Calculated properties

crystal  space group  case  functional  remark  result
MgRhY  P-62m  -  r2SCAN meta-GGA  -  volume 20.6 Å³ per atom
As2CHf4N  P-3m1  -  r2SCAN meta-GGA  -  mean Bader basin volume (Hf) 12.7 Å³; mean Bader basin volume (C) 14.9 Å³; mean Bader basin volume (As) 22.9 Å³; mean Bader basin volume (N) 13.1 Å³
Mn3Pd3Pt2  Cmmm  -  r2SCAN meta-GGA  -  mean Bader charge (Mn) 0.95 e; mean Bader charge (Pd) -0.36 e; mean Bader charge (Pt) -0.88 e
BiSb7Te12  C2/m  Sn incorporated on the Bi sublattice, at the chemical potential limit most favorable to the defect  r²SCAN+rVV10 with HSE06 band edges  -  formation energy with Fermi level at valence band top (charge 0) 0.01 eV; formation energy with Fermi level at valence band top (charge -1) 0.01 eV
MnN2O8Sr2  C2/m  -  optPBE-vdW  doubtful: it includes the strain energy of another functional's geometry  formation energy -1.34 eV per atom
Bi3Ca5F  I4/mcm  antisite Bi on the F sublattice, at the chemical potential limit most favorable to the defect  r²SCAN+rVV10 with HSE06 band edges  further charges may be stable  formation energy with Fermi level at valence band top (charge 0) 2.47 eV; formation energy with Fermi level at valence band top (charge -1) 2.66 eV; formation energy with Fermi level at valence band top (charge -2) 3.34 eV
AgBr5KY  C2/c  -  HSE06 hybrid DFT  -  calculated band gap 4.36 eV
P6_3mc KSnAs(10-10) on a Pm-3m CsPbCl3(100) substrate  -  -  r²SCAN+rVV10  -  work of separation 0.41 J/m²; shortest distance across 2.67 Å; interface dipole -0.87 eV